With r2SCAN, we obtain for AcRhH₆ [R-3m, #166] (-1% biaxial strain in the (0001) plane) a calculated energy gap of 2.7 eV.
Calculations on Mg2PdIn8 [P4/mmm] with r2SCAN yield a calculated energy gap of 0.0 eV.
With HSEsol, we obtain for Eu₂Si [Pnma, #62] a calculated energy gap of 0.2 eV.
With HSE06, we obtain for CuHg₂AlSe₄ [Cm, #8] a calculated energy gap of 0.6 eV.
With r2SCAN, we obtain for MgNbO₃ [R-3, #148] a calculated energy gap of 0.3 eV.
With G0W0 with spin-orbit coupling, we obtain for ordered Cd₀.₈Zn₀.₂S [R3m, #160] a calculated energy gap of 2.5 eV.
Calculations on potassium monophosphide (KP) [P2₁2₁2₁, #19] with HSE06 yield a calculated energy gap of 1.8 eV.
With evGW0, we obtain for Cd3ZnSe4 [P-43m] a calculated energy gap of 2.0 eV.
Calculations on K₂NaBi [P6₃/mmc, #194] (-2% biaxial strain in the (0001) plane) with r2SCAN-L yield a calculated energy gap of 0.2 eV.
Calculations on rubidium tin bromide (RbSnBr₃) [R-3c, #167] with GW (G0W0@PBEsol) yield a calculated energy gap of 1.8 eV.
With r2SCAN+rVV10, we obtain for Li4IBr2Cl [Pmn21] a calculated energy gap of 5.4 eV.
Calculations on ordered Ta₁.₅Nb₀.₅WAg [Pmm2, #25] (at 6 GPa) with HSE06 yield a calculated energy gap of 0.0 eV.
Calculations on Li3Ce3PaS8 [R-3m] with HSE06 yield a calculated energy gap of 1.4 eV.
Calculations on strontium thioaluminate (SrAl₂S₄) [I422, #97] (on the lattice of BaAl2S4) with r2SCANh yield a calculated energy gap of 4.8 eV.
Calculations on Na₅FCl₄ [I4/mmm, #139] (on the lattice of Ag5FCl4) with PBEsol yield a calculated energy gap of 4.4 eV.
Calculations on Hf₆ZnAl₂ [P-62m, #189] with r2SCAN yield a calculated energy gap of 0.0 eV.
With HSE06+D3(BJ), we obtain for Si₂HCl₅ [P2₁/c, #14] a calculated energy gap of 6.0 eV.
Calculations on VAu₆In [P4/mmm, #123] with HSE06 yield a calculated energy gap of 0.0 eV.
Calculations on Rb₃GdF₆ [C2/m, #12] with HSE06 yield a calculated energy gap of 7.8 eV.
Calculations on Al₁₂O₁₇ [P6₃/mmc, #194] with HSE06 yield a calculated energy gap of 4.5 eV.
With HSE06, we obtain for Na₃Ho₃SnS₈ [R-3m, #166] (remark: 4f levels left out) a calculated energy gap of 1.7 eV.
Calculations on C₁₄H₁₆Sb₂S₆ [P-1, #2] (at 4 GPa) with HSE06+D3(BJ) yield a calculated energy gap of 1.0 eV.
Calculations on Ba₇SbSe₅ [Cmcm, #63] with r2SCAN+rVV10 yield a calculated energy gap of 0.0 eV.
Calculations on Ru₂Be₃ [P4/mbm, #127] with r2SCAN yield a calculated energy gap of 0.0 eV.
With HSE06, we obtain for Pb₄Cd₂SnTe₇ [R3m, #160] a calculated energy gap of 0.4 eV.
Calculations on RbSr₃Cu₁₁AuO₁₆ [Cm, #8] with HSE06 yield a calculated energy gap of 2.3 eV.
With PBE0, we obtain for ordered CdS₀.₂₅Se₀.₂₅Te₀.₅ [P-42m, #111] (+2.25% shear strain between [001] and [100]) a calculated energy gap of 1.8 eV.
With r2SCAN, we obtain for Nb₅In₃ [Cmmm, #65] a calculated energy gap of 0.0 eV.
With LDA, we obtain for Cd3HgS3Te [Pmm2] a calculated energy gap of 0.1 eV.
Calculations on a random solid solution of IrP₀.₇₅As₂.₂₅ [Im-3, #204] with HSE06 yield a calculated energy gap of 0.8 eV.
With HSE06, we obtain for C₁₉H₁₂CoN₄O₄ [Cc, #9] a calculated energy gap of 2.7 eV.
With LDA, we obtain for a (11-20)-oriented film of RuAgCu₂ (about 8 Å thick, with Rh for the outermost Ag) a calculated energy gap of 0.0 eV.